crystal	symmetry	case	method	remark	result
LaBiF6	Amm2, orthorhombic	n-type carriers	HSE06 with spin–orbit coupling	-	thermopower S with 1e+18 carriers/cm³ at 600 K -677 uV/K; thermopower S with 1e+19 carriers/cm³ at 600 K -479 uV/K; thermopower S with 1e+20 carriers/cm³ at 600 K -283 uV/K; thermopower S with 1e+21 carriers/cm³ at 600 K -114 uV/K
Nb2NiSe2S4	C2/m, monoclinic	n-type carriers	HSE06 with spin–orbit coupling	-	thermopower S with 1e+20 carriers/cm³ at 600 K -5 uV/K
Li5NCl2	R-3m	electrons	HSE06 with spin–orbit coupling	-	thermopower S with 1e+18 carriers/cm³ at 600 K -596 uV/K; thermopower S with 1e+19 carriers/cm³ at 600 K -399 uV/K; thermopower S with 1e+20 carriers/cm³ at 600 K -211 uV/K; thermopower S with 1e+21 carriers/cm³ at 600 K -70 uV/K
Sc2O2(SeO3)	P21/c	holes	HSE06 with spin–orbit coupling	The holes are so heavy that they may hop rather than move in bands, which the calculation assumes	thermopower S with 1e+18 carriers/cm³ at 600 K 791 uV/K; thermopower S with 1e+19 carriers/cm³ at 600 K 592 uV/K; thermopower S with 1e+20 carriers/cm³ at 600 K 395 uV/K; thermopower S with 1e+21 carriers/cm³ at 600 K 203 uV/K
La2ScInO6	P21/c, monoclinic	n-type carriers	r2SCAN with spin–orbit coupling	-	thermopower S with 1e+18 carriers/cm³ at 600 K -756 uV/K; thermopower S with 1e+19 carriers/cm³ at 600 K -558 uV/K; thermopower S with 1e+20 carriers/cm³ at 600 K -362 uV/K; thermopower S with 1e+21 carriers/cm³ at 600 K -179 uV/K
Ca2GaGeP	P21/m, monoclinic	n-type carriers	HSE06 with spin–orbit coupling	-	thermopower S with 1e+19 carriers/cm³ at 600 K -366 uV/K; thermopower S with 1e+20 carriers/cm³ at 600 K -250 uV/K; thermopower S with 1e+21 carriers/cm³ at 600 K -86 uV/K
NdCdGa	P-62m	holes	r2SCAN with spin–orbit coupling	The undoped crystal's own electrons and holes change the coefficient by 10 μV/K or more up to 10²⁰ per cm³ at 300 K, up to 10²¹ at 600 K and up to 10²¹ at 900 K, and the second set's often at heavier doping and lower temperature too. Those values, of which some even have their sign reversed, hang on the overlap, and on giving electrons and holes the same relaxation time. r2SCAN can close a real gap. In the DFT code and without spin-orbit coupling, HSE06 gives these bands no gap	thermopower S with 1e+18 carriers/cm³ at 600 K -28 uV/K; thermopower S with 1e+19 carriers/cm³ at 600 K -28 uV/K; thermopower S with 1e+20 carriers/cm³ at 600 K -24 uV/K; thermopower S with 1e+21 carriers/cm³ at 600 K 45 uV/K
MgIn2SnAs4	I-42m, tetragonal	n-type carriers	r2SCAN with spin–orbit coupling	The undoped crystal's own electrons and holes change the coefficient by 10 μV/K or more up to 10¹⁸ per cm³ at 900 K, and the second set's often at heavier doping and lower temperature too. Those values hang on the gap, and on giving electrons and holes the same relaxation time. r2SCAN usually makes a gap too narrow. HSE06 gives these bands a gap of 0.85 eV	thermopower S with 1e+18 carriers/cm³ at 600 K -229 uV/K; thermopower S with 1e+19 carriers/cm³ at 600 K -90 uV/K
BaAu2SnS4	C2221, orthorhombic	hole transport	HSE06 with spin–orbit coupling	-	thermopower S with 1e+18 carriers/cm³ at 600 K 498 uV/K; thermopower S with 1e+19 carriers/cm³ at 600 K 302 uV/K; thermopower S with 1e+20 carriers/cm³ at 600 K 128 uV/K
cesium uranyl bromide	P21/c, monoclinic	hole transport	r2SCAN with spin–orbit coupling	The holes are so heavy that they may hop rather than move in bands, which the calculation assumes	thermopower S with 1e+18 carriers/cm³ at 600 K 778 uV/K; thermopower S with 1e+19 carriers/cm³ at 600 K 580 uV/K; thermopower S with 1e+20 carriers/cm³ at 600 K 382 uV/K; thermopower S with 1e+21 carriers/cm³ at 600 K 184 uV/K
Mg3TiO2(BO3)2	Pmc21, orthorhombic	hole transport	HSE06 with spin–orbit coupling	The holes are so heavy that they may hop rather than move in bands, which the calculation assumes	thermopower S with 1e+18 carriers/cm³ at 600 K 833 uV/K; thermopower S with 1e+19 carriers/cm³ at 600 K 635 uV/K; thermopower S with 1e+20 carriers/cm³ at 600 K 436 uV/K; thermopower S with 1e+21 carriers/cm³ at 600 K 236 uV/K
ordered InAs0.5P0.5	I-42d, tetragonal	n-type carriers	HSE06 with spin–orbit coupling	-	thermopower S with 1e+18 carriers/cm³ at 600 K -234 uV/K; thermopower S with 1e+19 carriers/cm³ at 600 K -89 uV/K
BiSc(BO3)2	R-3, rhombohedral	n-type carriers	HSE06 with spin–orbit coupling	-	thermopower S with 1e+18 carriers/cm³ at 600 K -747 uV/K; thermopower S with 1e+19 carriers/cm³ at 600 K -549 uV/K; thermopower S with 1e+20 carriers/cm³ at 600 K -352 uV/K; thermopower S with 1e+21 carriers/cm³ at 600 K -166 uV/K
SnBS3	P21/c, monoclinic	n-type carriers	r2SCAN with spin–orbit coupling	-	thermopower S with 1e+18 carriers/cm³ at 600 K -618 uV/K; thermopower S with 1e+19 carriers/cm³ at 600 K -421 uV/K; thermopower S with 1e+20 carriers/cm³ at 600 K -232 uV/K; thermopower S with 1e+21 carriers/cm³ at 600 K -81 uV/K
stillwellite-type lead borophosphate	-	hole transport	r2SCAN with spin–orbit coupling	-	thermopower S with 1e+18 carriers/cm³ at 600 K 737 uV/K; thermopower S with 1e+19 carriers/cm³ at 600 K 538 uV/K; thermopower S with 1e+20 carriers/cm³ at 600 K 339 uV/K; thermopower S with 1e+21 carriers/cm³ at 600 K 136 uV/K
AgAlSiSe4	I-4	holes	r2SCAN with spin–orbit coupling	-	thermopower S with 1e+18 carriers/cm³ at 600 K 722 uV/K; thermopower S with 1e+19 carriers/cm³ at 600 K 524 uV/K; thermopower S with 1e+20 carriers/cm³ at 600 K 328 uV/K; thermopower S with 1e+21 carriers/cm³ at 600 K 146 uV/K
rock-salt AgF	Fm-3m	holes	r2SCAN with spin–orbit coupling	The undoped crystal's own electrons and holes change the coefficient by 10 μV/K or more up to 10²¹ per cm³ at 300 K, up to 10²¹ at 600 K and up to 10²¹ at 900 K, and the second set's often at heavier doping and lower temperature too. Those values hang on the overlap, and on giving electrons and holes the same relaxation time. r2SCAN can close a real gap. HSE06 gives these bands a gap of 1.31 eV	thermopower S with 1e+18 carriers/cm³ at 600 K 22 uV/K; thermopower S with 1e+19 carriers/cm³ at 600 K 25 uV/K; thermopower S with 1e+20 carriers/cm³ at 600 K 59 uV/K; thermopower S with 1e+21 carriers/cm³ at 600 K 197 uV/K
ordered CuGaTe1.5Se0.5	C2, monoclinic	n-type carriers	HSE06 with spin–orbit coupling	-	thermopower S with 1e+18 carriers/cm³ at 600 K -393 uV/K; thermopower S with 1e+19 carriers/cm³ at 600 K -231 uV/K; thermopower S with 1e+20 carriers/cm³ at 600 K -126 uV/K
Ba3SrTa2O9	P63/mmc	electrons	HSE06 with spin–orbit coupling	-	thermopower S with 1e+18 carriers/cm³ at 600 K -712 uV/K; thermopower S with 1e+19 carriers/cm³ at 600 K -515 uV/K; thermopower S with 1e+20 carriers/cm³ at 600 K -322 uV/K; thermopower S with 1e+21 carriers/cm³ at 600 K -147 uV/K
Sr2LuNbO6 double perovskite	-	hole transport	r2SCAN with spin–orbit coupling	-	thermopower S with 1e+18 carriers/cm³ at 600 K 819 uV/K; thermopower S with 1e+19 carriers/cm³ at 600 K 621 uV/K; thermopower S with 1e+20 carriers/cm³ at 600 K 423 uV/K; thermopower S with 1e+21 carriers/cm³ at 600 K 230 uV/K
AuGaO2	R-3m, rhombohedral	hole transport	r2SCAN with spin–orbit coupling	The undoped crystal's own electrons and holes change the coefficient by 10 μV/K or more up to 10¹⁸ per cm³ at 300 K, up to 10²⁰ at 600 K and up to 10²⁰ at 900 K, and the second set's often at heavier doping and lower temperature too. Those values hang on the gap, and on giving electrons and holes the same relaxation time. r2SCAN usually makes a gap too narrow. HSE06 gives these bands a gap of 0.94 eV	thermopower S with 1e+18 carriers/cm³ at 600 K 80 uV/K; thermopower S with 1e+19 carriers/cm³ at 600 K 192 uV/K; thermopower S with 1e+20 carriers/cm³ at 600 K 282 uV/K; thermopower S with 1e+21 carriers/cm³ at 600 K 134 uV/K
Cd4Al6O12Te	I-43m	electrons	r2SCAN with spin–orbit coupling	-	thermopower S with 1e+18 carriers/cm³ at 600 K -449 uV/K; thermopower S with 1e+19 carriers/cm³ at 600 K -255 uV/K; thermopower S with 1e+20 carriers/cm³ at 600 K -95 uV/K
Rh2O3(II)-type gallium oxide	-	n-type carriers	HSE06 with spin–orbit coupling	-	thermopower S with 1e+18 carriers/cm³ at 600 K -404 uV/K; thermopower S with 1e+19 carriers/cm³ at 600 K -213 uV/K; thermopower S with 1e+20 carriers/cm³ at 600 K -70 uV/K
yttrium diselenide	P21/c, monoclinic	hole transport	r2SCAN with spin–orbit coupling	The undoped crystal's own electrons and holes change the coefficient by 10 μV/K or more up to 10¹⁹ per cm³ at 600 K and up to 10¹⁹ at 900 K, and the second set's often at heavier doping and lower temperature too. Those values hang on the gap, and on giving electrons and holes the same relaxation time. r2SCAN usually makes a gap too narrow. HSE06 gives these bands a gap of 0.54 eV	thermopower S with 1e+18 carriers/cm³ at 600 K 264 uV/K; thermopower S with 1e+19 carriers/cm³ at 600 K 358 uV/K; thermopower S with 1e+20 carriers/cm³ at 600 K 206 uV/K; thermopower S with 1e+21 carriers/cm³ at 600 K 40 uV/K